Computed values

Au5CuLa6 [Immm, orthorhombic]
functional: DFT-r2SCAN
mean Bader atomic volume of lanthanum: 23.0 Å^3
mean Bader atomic volume of copper: 24.8 Å^3
mean Bader atomic volume of gold: 31.1 Å^3

Ba2CeThP4 [P2/m]
functional: r2SCAN+rVV10
hole effective mass along [010]: 0.68 m0
hole effective mass at 17° from the a* axis: 0.80 m0
m_h* (17° from c): 1.2 m0

RhRb3F6 [R-3, rhombohedral]
functional: DFT-PBEsol
mean atomic volume: 18.6 A^3/atom

MgAg2SbSe4 [I-4, tetragonal]
functional: r2SCAN+rVV10
centre of gravity of the occupied Se 4p states with respect to the Fermi energy: -3.27 eV

AlZrRu2 [Fm-3m, cubic]
functional: DFT-r2SCAN
Drude plasma frequency: 4.78 eV
Fermi-surface rms average of v_F: 3.99 ×10⁵ m/s
product of electrical resistivity ρ and carrier mean free path λ: 9.21 ×10⁻¹⁶ Ω m²

CsAlVO(PO4)2·H2O [P2_1/c, monoclinic]
functional: r2SCAN+U
magnitude of C_Q(Al): 2.17 MHz
highest Al NQR frequency: 0.619 MHz
V_zz(V): 6.47 ×10²¹ V/m²
EFG asymmetry (V): 0.10
magnitude of C_Q(V): 8.14 MHz
highest V NQR frequency: 1.74 MHz

SrAg2GaGe [I4mm]
functional: DFT-r2SCAN
CIELAB lightness L*: 78
colour parameter a*: -2
yellowness (b*): 8
colour coordinate C* (CIELAB): 9

Tl2Mg(CO3)2 [R-3]
functional: r2SCAN+rVV10
in-plane (ab) hole effective mass: 3.0 m0
c-axis hole effective mass: 7.5 m0

terbium(III) telluride [Fddd, orthorhombic]
functional: r2SCAN+rVV10
m_e*[100]: 0.31 m0
electron effective mass along the c axis: 0.32 m0
m_e*[010]: 0.33 m0

(1 0 0)-oriented In4Pt4Ba3 surface [Immm, orthorhombic], terminated by In4Pt4Ba3 over In4Pt4Ba3
functional: DFT-r2SCAN
In surface-atom displacement along the outward normal, referenced to the slab center: 0.02 angstrom

AlIn4Rh5 [C2/m, monoclinic]
functional: r2SCAN+rVV10
bulk modulus K: 185 GPa

ZrIr3(110) (Pm-3m) on a SrTa2O6(100) (Pnma) substrate
functional: r2SCAN+rVV10
shortest interfacial contact distance: 2.09 angstrom
interfacial dipole energy: 0.696 eV

Ga12MnY4 [Im-3m, cubic]
functional: DFT-r2SCAN
magnetic moment: 0.14 μB/atom

V2SiO4 [Fd-3m, cubic]
functional: r2SCAN+U with independent particles and r2SCAN+U's gap, at 589 nm
birefringence Δn at 589 nm for a photon energy below the direct gap: 0.058
refractive index n at 589 nm (below the direct band gap): 2.25

(3 1 1)-oriented La2BaO4 surface [Fd-3m, cubic]
functional: r2SCAN+rVV10
surface ionization energy: 3.45 eV

ZnPt2Rh [P4/mmm, tetragonal]
functional: DFT-r2SCAN
shortest Pt–Zn bond length: 2.68 angstrom
shortest Rh–Pt bond length: 2.76 angstrom

Zn2Mg3O5 [R-3m, rhombohedral], -1.6% (0001) biaxial strain
functional: DFT-r2SCAN
E_strained − E_unstrained: 6.339 meV/atom
average in-plane stress (σ_xx + σ_yy)/2 (tensile > 0): -6.646 GPa

(2 0 -1)-oriented AgNa2Sb2 surface [C2/m, monoclinic]
functional: r2SCAN+rVV10
WF: 3.79 eV

ML MoSi2N4 on a Ru(10-10) electrode
functional: r2SCAN+rVV10
unrelaxed work of separation W_sep: 0.568 J m-2
monolayer–substrate separation: 2.734 angstrom
WF of the contact: 4.884 eV
sheet-induced vacuum level shift: -1.230 eV

Cd2HgSeS2 [Cmc2_1, orthorhombic]
functional: HSE06 with spin–orbit coupling
intrinsic S_aa(900 K): -586 μV K⁻¹
S_b (undoped, 900 K): -575 μV K⁻¹
intrinsic S_cc(900 K): -606 μV K⁻¹

CdAlLa2 [P4/mmm, tetragonal]
functional: DFT-HSE06
remark: without LO-TO splitting
highest phonon wavenumber at q = 0 (without LO–TO splitting): 208 cm⁻¹

Ti5Si2Bi2 [Cmce, orthorhombic]
functional: DFT-r2SCAN
formation energy per atom: -0.55 eV per atom

MoBaN3 [C2/m, monoclinic]
functional: DFT-r2SCAN
remark: has imaginary modes
minimum phonon frequency (negative if imaginary): -32 cm⁻¹
maximum phonon wavenumber: 1235 cm⁻¹

AlScLa2O6 [P2_1/c, monoclinic], Mg_Sc defect, growth conditions most conducive to defect formation
functional: r2SCAN with HSE06 band edges
E_form at the VBM (q = -1): 1.83 eV

CrScSr2O6 [C2/m, monoclinic]
functional: r2SCAN+U
magnetic moment: 0.10 μB/atom

Pd6Y2P3 [P31m, trigonal]
functional: DFT (LDA)
electronic density of states near the Fermi level (within about 0.4 eV): 0.433 states/eV per atom

TaNbO4 [Cmmm], (001) surface
functional: DFT-r2SCAN
WF: 3.56 eV

CrTa3 [P4/mmm, tetragonal]
functional: DFT-r2SCAN
formation energy per atom: 0.07 eV per atom

CuNi12Sb3 [P4/mmm, tetragonal]
functional: DFT-r2SCAN
number of electrons in occupied 5p states per Sb atom: 3.5
centre of gravity of the occupied Sb 5p states with respect to the Fermi energy: -5.46 eV

Sn2Sr3Ba [Pmc2_1, orthorhombic]
functional: DFT-r2SCAN
m_e*[100]: 0.10 m0
electron effective mass along the c axis: 0.49 m0
m_e*[010]: 0.58 m0

Ru2B3 [P6_3/mmc, hexagonal]
functional: r2SCAN with spin–orbit coupling
remark: The undoped crystal's own electrons and holes change the coefficient by 10 μV/K or more up to 10²¹ per cm³ at 300 K, up to 10²¹ at 600 K and up to 10²¹ at 900 K, and the second set's often at heavier doping and lower temperature too. Those values hang on the overlap, and on giving electrons and holes the same relaxation time. r2SCAN can close a real gap
intrinsic electron or hole concentration at 300 K: 1.2e+22 cm⁻³
intrinsic electron or hole concentration at 600 K: 1.2e+22 cm⁻³
intrinsic electron or hole concentration at 900 K: 1.2e+22 cm⁻³

NaClF6 [R-3, rhombohedral]
functional: PBEsol+D3(BJ)
lowest zone-center optical phonon frequency (negative if imaginary): -44.45 cm⁻¹